DFT (PBEsol) run on cristobalite-type BAsO4 [I-4], +1.5% biaxial strain in the (001) plane finished: Hill shear modulus = 40.56 GPa, Young's modulus (Voigt–Reuss–Hill average) = 95.66 GPa, elastic constant C11 = 113.8 GPa, elastic constant C12 = -14.45 GPa, elastic constant C13 = 40.73 GPa